Computed values

Pt2SnSe6 [C2/m], at 300 K; r2SCAN+rVV10; phonon frequency below which 50% of the heat is carried for a grain size of 100 nm 70 1/cm; phonon frequency below which 90% of the heat is carried for a grain size of 100 nm 121 1/cm
BiAl2S4 [P4/nnc], at 300 K; r²SCAN; phonon frequency below which 50% of the heat is carried for a grain size of 100 nm 82 1/cm; phonon frequency below which 90% of the heat is carried for a grain size of 100 nm 265 1/cm
TiVO4 [Pmn21], at 300 K; r2SCAN+U; phonon frequency below which 50% of the heat is carried for a grain size of 100 nm 125 1/cm; phonon frequency below which 90% of the heat is carried for a grain size of 100 nm 307 1/cm
Sr₃Te₂S [P3̄m1], calculated at 300 K; r2SCAN+rVV10; phonon frequency below which 50% of the heat is carried for a grain size of 100 nm 62 1/cm; phonon frequency below which 90% of the heat is carried for a grain size of 100 nm 114 1/cm
CoSc2IrO8 [Cmmm], at 300 K; r2SCAN+U; phonon frequency below which 50% of the heat is carried for a grain size of 100 nm 97 1/cm; phonon frequency below which 90% of the heat is carried for a grain size of 100 nm 284 1/cm
Na2S2O8 [P-1], at 300 K; r²SCAN; phonon frequency below which 90% of the heat is carried for a grain size of 100 nm 548 1/cm
Y2Mo4O15 [P21/c], at 300 K; r²SCAN; phonon frequency below which 50% of the heat is carried for a grain size of 100 nm 42 1/cm
AsP₅ [Cm], calculated at 600 K; r2SCAN+rVV10; phonon frequency below which 50% of the heat is carried for a grain size of 100 nm 89 1/cm; phonon frequency below which 90% of the heat is carried for a grain size of 100 nm 182 1/cm